Simulation summary

PET-MAD-S 1.6 (machine-learned potential) predicts that zinc-blende AlSb ((110) in-plane biaxial strain of +3%) has an E_strain of 16.67 meV per atom and an average in-plane normal stress (+ tensile, − compressive) of 2.991 GPa.

SevenNet-l3i5+D3(BJ) (machine-learned potential) gives rhombohedral BaTiO₃ ([0001]–[112̄0] shear strain: +1.5%) an E_strain of 0.324 meV per atom and a tangential stress of 0.527 GPa.

Vashishta (force field) gives ZB InP ((111) in-plane biaxial strain of -1.5%) an E_strain of 4.837 meV per atom and an average in-plane normal stress (+ tensile, − compressive) of -2.083 GPa.

PET-OMAD-S (machine-learned potential) predicts that antifluorite Li₂O ((001) in-plane biaxial strain of +1%) has an E_strain of 1.077 meV per atom and an average in-plane normal stress (+ tensile, − compressive) of 2.105 GPa.

GFN1-xTB (tight binding) predicts that InAlP2 (space group P3m1) (-4.5% biaxial strain in the (0001) plane) has an E_strain of 45.23 meV per atom and an average in-plane normal stress (+ tensile, − compressive) of -7.157 GPa.

PET-OMat-S+D3(BJ) (machine-learned potential) gives trigonal Ga₂SeS (space group P3m1) (+2% uniaxial deformation along [112̄0]) an E_strain of 2.558 meV per atom and a uniaxial stress (+ tensile, − compressive) of 1.760 GPa.

AIREBO (force field) predicts that cubic C (space group Fd3̄m) ((001) in-plane biaxial strain of +1.6%) has an E_strain of 10.32 meV per atom and an average in-plane normal stress (+ tensile, − compressive) of 17.65 GPa.

PET-OMat-S (machine-learned potential) predicts that cubic Li (space group Im3̄m) ((111) in-plane biaxial strain of -0.75%) has an E_strain of 0.209 meV per atom and an average in-plane normal stress (+ tensile, − compressive) of -0.222 GPa.

MACE-MPA-0 (machine-learned potential) gives monoclinic IrNi₇Ge₂Si₆ (space group Pm) ((001) biaxial strain, ε∥ = +3%, ε⊥ = 0) an E_strain of 23.80 meV per atom and an average in-plane normal stress (+ tensile, − compressive) of 9.189 GPa.

rigid-ion Morse (force field) gives ilmenite-type ZnGeO₃ (under uniaxial strain of +2% in the [11̄00] direction, other dimensions fixed) an E_strain of 4.492 meV per atom and a uniaxial stress (+ tensile, − compressive) of 7.231 GPa.

MACE-MPA-0 (machine-learned potential) predicts that tetragonal Ba₂ScGaO₄F₂ (space group I4/mmm) ((110) in-plane biaxial strain of -0.5%) has an E_strain of 0.354 meV per atom and an average in-plane normal stress (+ tensile, − compressive) of -0.807 GPa.

PET-OMAD-S (machine-learned potential) predicts that rock-salt YS ((001) biaxial strain, ε∥ = +1.6%, ε⊥ = 0) has an E_strain of 8.009 meV per atom and an average in-plane normal stress (+ tensile, − compressive) of 3.776 GPa.